krypton (No. 225); HSEsol (remark: doubtful: the result may owe much to the strain of another method's geometry); conduction-band effective mass 0.52 m0 [lab value: Kr (solid, Fm-3m): electron mass = 0.5 m_e (from Wannier series of methyl iodide impurity, impurity absorption spectra)]